- VMo6 (R-3m): DFT-r2SCAN energy above hull 2 meV/atom, cohesive energy 5.56 eV/atom, states at Fermi level 0.50 per eV per atom, unenhanced Sommerfeld coefficient 8.19 mJ/(mol K²), density 9.72 g/cm³
- SrAuGe (Pmmm): DFT-r2SCAN energy above hull 30 meV/atom, cohesive energy 3.75 eV/atom, states at Fermi level 0.45 per eV per atom, unenhanced Sommerfeld coefficient 3.18 mJ/(mol K²), density 7.83 g/cm³, formation energy with spin-orbit coupling -0.733 eV/atom
- GaNiY (P-62m): DFT-r2SCAN energy above hull 31 meV/atom, cohesive energy 4.50 eV/atom, states at Fermi level 0.77 per eV per atom, unenhanced Sommerfeld coefficient 5.46 mJ/(mol K²), density 6.81 g/cm³
- CaCu5In2 (Immm): DFT-r2SCAN energy above hull 159 meV/atom, cohesive energy 3.36 eV/atom, states at Fermi level 0.34 per eV per atom, unenhanced Sommerfeld coefficient 6.40 mJ/(mol K²), density 6.95 g/cm³
- Al2BaSi2 (P-3m1): DFT-r2SCAN energy above hull 29 meV/atom, cohesive energy 4.05 eV/atom, states at Fermi level 0.11 per eV per atom, unenhanced Sommerfeld coefficient 1.30 mJ/(mol K²), density 3.39 g/cm³
- Cr7W (R-3m): DFT-r2SCAN energy above hull 76 meV/atom, cohesive energy 3.97 eV/atom, states at Fermi level 0.14 per eV per atom, unenhanced Sommerfeld coefficient 2.64 mJ/(mol K²), density 8.56 g/cm³, formation energy with spin-orbit coupling 0.080 eV/atom
- Au11BaPt (C2/m): DFT-r2SCAN energy above hull 13 meV/atom, cohesive energy 3.72 eV/atom, states at Fermi level 0.28 per eV per atom, unenhanced Sommerfeld coefficient 8.6 mJ/(mol K²), density 16.34 g/cm³, formation energy with spin-orbit coupling -0.224 eV/atom
- Al9Ir3Y2 (Cmcm): DFT-r2SCAN energy above hull 0.0 meV/atom, cohesive energy 5.37 eV/atom, states at Fermi level 0.31 per eV per atom, unenhanced Sommerfeld coefficient 10.2 mJ/(mol K²), density 7.14 g/cm³, formation energy with spin-orbit coupling -0.935 eV/atom
- C14 Fe2Zr (P6_3/mmc): DFT-r2SCAN energy above hull 0.0 meV/atom, cohesive energy 5.20 eV/atom, states at Fermi level 0.57 per eV per atom, unenhanced Sommerfeld coefficient 3.99 mJ/(mol K²), density 7.49 g/cm³ [measured: Fe2Zr (C15 Laves, Fd-3m): density = 7614 kg/m³ (polycrystal, X-ray density)]
- Ca8Cu2In (C2/m): DFT-r2SCAN energy above hull 83 meV/atom, cohesive energy 2.54 eV/atom, states at Fermi level 0.60 per eV per atom, unenhanced Sommerfeld coefficient 15.6 mJ/(mol K²), density 2.66 g/cm³
- Al3Ba3Zn8 (Immm): DFT-r2SCAN energy above hull 80 meV/atom, cohesive energy 2.25 eV/atom, states at Fermi level 0.46 per eV per atom, unenhanced Sommerfeld coefficient 15.1 mJ/(mol K²), density 5.36 g/cm³
- Co3Ge2La (P6_3/mmc): DFT-r2SCAN energy above hull 65 meV/atom, cohesive energy 4.69 eV/atom, states at Fermi level 0.91 per eV per atom, unenhanced Sommerfeld coefficient 12.90 mJ/(mol K²), density 7.68 g/cm³